First-principles data

At the LDA (VWN) level, Rh3AgCu2Al2 (Pmmm) (+1.6% uniaxial strain along [010]) shows a density of states N(E) averaged over approximately E_F ± 0.2 eV of 0.378 states/eV per atom.
At the DFT (r2SCAN) level, NiPd3Ti2Ge3 (Amm2, no. 38) ((001) plane strained biaxially by -2.25%, remaining dimensions unchanged) shows a density of states N(E) averaged over approximately E_F ± 0.2 eV of 0.829 states/eV per atom, a strain-induced change in total energy of 18.72 meV atom⁻¹ and a half-trace of the in-plane stress tensor (compression negative) of -9.082 GPa.